Simulation summary

r²SCAN predicts that tetragonal Ga2 Ni4 V1 Zr1 (P4/mmm) has a volume of the conventional unit cell of 103.3 Å³ and a number of formula units Z of 1.

PBE gives hexagonal Ba1 Mn2 O6 Sr1 (P-6m2) (remark: not the ground state) a volume of the conventional unit cell of 134.6 Å³ and a number of atoms in the cell of 10.

r²SCAN gives tetragonal Co1 F4 Rb2 (I4/mmm) a volume of the conventional unit cell of 233.7 Å³ and a number of formula units Z of 2.

PET-OMat-S (machine-learned potential) predicts that GaAlAsSb (Pm) has a volume of the conventional unit cell of 214.3 Å³ and a number of formula units Z of 2.

r²SCAN gives HgInGaTe4 (I-4) a volume of the conventional unit cell of 477.8 Å³ and a number of atoms in the cell of 14.

MACE-MPA-0 (machine-learned potential) gives tetragonal Ni2 Si2 Ta1 (I4/mmm) a volume of the conventional unit cell of 127.4 Å³, a number of atoms in the cell of 10 and a volume per atom of 12.74 Å³.

r²SCAN predicts that orthorhombic Au2 Ba1 H1 (Imm2) has a volume of the conventional unit cell (Z = 4) of 354.6 Å³.

r²SCAN predicts that LiSnS2 (R-3m) has a volume of the conventional unit cell (hexagonal axes, Z = 3) of 233.4 Å³ and a volume per atom of 19.45 Å³.

LDA predicts that RhMg (R-3m) has a volume of the conventional unit cell (hexagonal axes) of 84.89 Å³, a number of atoms in the cell of 6 and a volume per atom of 14.15 Å³.

r2SCAN+rVV10 gives tetragonal Ga2 S1 Si1 (I-42d) a volume of the conventional unit cell of 340.6 Å³ and a number of formula units Z of 4.

PBEsol gives hexagonal Ca1 Hg1 Li1 (P-6m2) a volume of the conventional unit cell (3 atoms) of 73.14 Å³ and a volume per atom of 24.38 Å³.

r2SCAN+U predicts that monoclinic Cl8 Cr1 Cs4 Hg1 (C2/m) has a volume of the conventional unit cell of 942.5 Å³ and a number of formula units Z of 2.

PBEsol gives tetragonal Ga1 Hf1 Ta1 (P4/nmm) a volume of the conventional unit cell (Z = 2) of 108.9 Å³.

r²SCAN predicts that cubic Ge1 Zn3 (Pm-3m) has a volume of the conventional unit cell of 62.32 Å³, a number of formula units Z of 1 and a volume per atom of 15.58 Å³.

r2SCAN+rVV10 predicts that triclinic Al2 Mo1 Se4 (P1) has a volume of the conventional unit cell of 981.5 Å³ and a number of formula units Z of 6.

PBEsol gives cubic Cu1 Ga1 Pt1 (F-43m) a volume of the conventional unit cell of 185.5 Å³ and a number of formula units Z of 4.

r²SCAN gives K3RbGe2As4 (Cm) a volume of the conventional unit cell of 633.2 Å³ and a number of formula units Z of 2.

r2SCAN+U predicts that cubic Cd1 K4 Np3 O12 (Im-3m) has a volume of the conventional unit cell of 614.8 Å³ and a number of atoms in the cell of 40.

r²SCAN gives tetragonal Cu1 In1 Rh2 (P4/mmm) a volume of the conventional unit cell (Z = 1) of 58.28 Å³.

r2SCAN+rVV10 gives triclinic C20H14MnS10 (P-1) a volume of the conventional unit cell of 585.8 Å³, a number of atoms in the cell of 45 and a volume per atom of 13.02 Å³.

PBE predicts that Pd has a volume of the conventional unit cell of 61.10 Å³ and a number of atoms in the cell of 4.

r²SCAN predicts that orthorhombic B2 O4 Sr1 (Pbcn) has a volume of the conventional unit cell of 343.8 Å³, a number of atoms in the cell of 28 and a volume per atom of 12.28 Å³.

r²SCAN predicts that orthorhombic Ge1 K1 N1 O1 (Pca21) has a volume of the conventional unit cell of 242.6 Å³ and a number of formula units Z of 4.

optB86b-vdW gives LuNi (Pnma) a volume of the conventional unit cell (Z = 4) of 146.0 Å³.

PET-OMat-S (machine-learned potential) predicts that cubic Co3 Ir1 N1 (Pm-3m) has a volume of the conventional unit cell of 54.14 Å³, a number of formula units Z of 1 and a volume per atom of 10.83 Å³.

r2SCAN0 predicts that cubic Ba8 Mn1 O24 Zr7 (Pm-3m) has a volume of the conventional unit cell (Z = 1) of 572.0 Å³.

PBE predicts that tetragonal Al2 Ge2 La1 (I4/mmm) has a volume of the conventional unit cell (Z = 2) of 208.4 Å³ and a volume per atom of 20.84 Å³.

r2SCAN+U predicts that tetragonal F2 K1 Ni1 (P4/mmm) has a volume of the conventional unit cell of 59.24 Å³ and a number of formula units Z of 1.

r2SCAN+rVV10 gives Al2Se5 (C2/m) a volume of the conventional unit cell of 349.3 Å³ and a number of formula units Z of 2.

PBEsol gives rhombohedral Al1 La2 O6 Ru1 (R-3) a volume of the conventional unit cell (hexagonal axes) of 344.2 Å³ and a number of atoms in the cell of 30.

vdW-DF3-opt2 predicts that tetragonal Cu2 O1 (P43212) has a volume of the conventional unit cell (Z = 4) of 151.2 Å³.

r2SCAN+rVV10 gives tetragonal Cs2 F4 Pd1 (P4/mmm) a volume of the conventional unit cell (7 atoms) of 165.8 Å³.